Calculated properties

DFT-r2SCAN predicts that CrNi<sub>2</sub>Pt<sub>8</sub> (space group C2/m, monoclinic) has an energy above hull of 32 meV/atom, a cohesive energy of 5.46 eV/atom, a states at Fermi level of 0.87 per eV per atom, an unenhanced Sommerfeld coefficient of 22.7 mJ/(mol K²), a density of 18.08 g/cm³ and a formation energy with spin-orbit coupling of -0.150 eV/atom.

DFT-r2SCAN gives Fr4Pa3Si4O17 (space group C2/m) an energy above hull of 0.0 meV/atom, a states at Fermi level of 0.38 per eV per atom, an unenhanced Sommerfeld coefficient of 25.2 mJ/(mol K²), a density of 6.35 g/cm³ and a formation energy with spin-orbit coupling of -3.171 eV/atom.

DFT-r2SCAN gives Ba2NiRhZn6 (space group R-3m) an energy above hull of 2 meV/atom, a cohesive energy of 2.62 eV/atom, a states at Fermi level of 0.40 per eV per atom, an unenhanced Sommerfeld coefficient of 9.4 mJ/(mol K²) and a density of 6.44 g/cm³.

DFT-r2SCAN gives Pt<sub>8</sub>In<sub>2</sub>Sb (space group P4/mmm, tetragonal) an energy above hull of 0.0 meV/atom, a cohesive energy of 5.22 eV/atom, a states at Fermi level of 0.48 per eV per atom, an unenhanced Sommerfeld coefficient of 12.3 mJ/(mol K²), a density of 16.95 g/cm³ and a formation energy with spin-orbit coupling of -0.383 eV/atom.

DFT-r2SCAN predicts that PdPtAl<sub>3</sub> (space group P3m1, trigonal) has an energy above hull of 1 meV/atom, a cohesive energy of 5.06 eV/atom, a states at Fermi level of 0.17 per eV per atom, an unenhanced Sommerfeld coefficient of 2.05 mJ/(mol K²), a density of 7.98 g/cm³ and a formation energy with spin-orbit coupling of -0.943 eV/atom.

DFT-r2SCAN predicts that Y2CuAg3 (space group P4mm) has an energy above hull of 44 meV/atom, a cohesive energy of 3.71 eV/atom, a states at Fermi level of 0.38 per eV per atom, an unenhanced Sommerfeld coefficient of 5.34 mJ/(mol K²) and a density of 7.69 g/cm³.

DFT-r2SCAN gives La4ON3 (space group Cmmm) an energy above hull of 0.0 meV/atom, a cohesive energy of 6.09 eV/atom, a states at Fermi level of 0.20 per eV per atom, an unenhanced Sommerfeld coefficient of 3.68 mJ/(mol K²) and a density of 7.00 g/cm³.

DFT-r2SCAN gives CoPdSe<sub>3</sub> (space group P-1, triclinic) an energy above hull of 111 meV/atom, a cohesive energy of 3.53 eV/atom, a states at Fermi level of 0.48 per eV per atom, an unenhanced Sommerfeld coefficient of 5.65 mJ/(mol K²) and a density of 6.96 g/cm³.